Calculated properties

When Zr<sub>5</sub>CrBa<sub>24</sub>O<sub>36</sub> (1-10) in P-1, No. 2 is calculated with DFT (r2SCAN), the surface energy σ is 0.6 J/m^2.
When GaPt<sub>6</sub>Fe in P4/mmm, No. 123 is calculated with DFT (r2SCAN), the iron electric field gradient (V<sub>zz</sub>) is -0.80 ×10²¹ V/m², the Fe-site field-gradient asymmetry parameter is 0.40, the gallium electric field gradient (V<sub>zz</sub>) is 0.22 ×10²¹ V/m², the Ga-site field-gradient asymmetry parameter is 0.39, the Ga quadrupolar coupling magnitude is 0.928 MHz and the max. NQR freq. (Ga) is 0.476 MHz.